## TlMgIn2Br5 [Cmc21]
r2SCAN+rVV10 results
bromine 4p occupation number per atom: 5.5
occupied Br 4p band centre relative to the VBM: -2.48 eV